## Mg$_{2}$SnSe$_{4}$ (magnesium tin selenide) [I-4, No. 82]
HSEsol results
unit-cell volume (14 atoms): 381.1 Å³

## BeLa$_{2}$Sb$_{2}$Te [P-6m2, No. 187]
PBE results
cell volume (6 atoms): 234.6 Å³
volume per atom: 39.10 Å³